Computed values

* Na$_{2}$PtH$_{4}$ (I4/mmm): PBEsol, with HSE06's band energies momentum relaxation time τ$_{m}$ for holes 2 fs, hole mobility μ$_{h}$ along the most favorable axis, calculated with full matrix elements 2 cm² V⁻¹ s⁻¹, hole density-of-states effective mass (HSE06 bands) 8.14 m0, c-axis hole mobility (tetragonal, trigonal or hexagonal crystal) 2 cm² V⁻¹ s⁻¹, magnitude of the Seebeck coefficient at a hole concentration of 10¹⁸ cm⁻³ in that model 710 uV/K, hole weighted mobility μ$_{w}$ (mobility × DOS mass^(3/2)) 30 cm² V⁻¹ s⁻¹